Computed values

Q: What does r2SCAN meta-GGA give for Mn4PdPt3 [I4/mmm]?
A: The energy released on F$_2$ uptake is 7.72 eV per molecule and the F$_2$ uptake by weight in the first reaction step is 2.1 %.